| Compound | Space group | Functional | Fraction of the CBM spin texture along a single axis (HSE06) [%] | Conduction-band-edge spin splitting calculated with HSE06 [meV] | HSE06+SOC band gap [eV] | Valence-band-edge spin splitting calculated with HSE06 [meV] | HSE06 linear spin-splitting constant α_VBM [eV Å] | Linear spin-splitting coefficient at the conduction band minimum (HSE06) [eV Å] |
|---|---|---|---|---|---|---|---|---|
| silver copper niobium selenide (AgCu₂NbSe₄) | P4̄2m, no. 111 | HSE06 with spin-orbit coupling | 50 | 0.000 | 2.03 | 0.000 | 0.06 | 0.11 |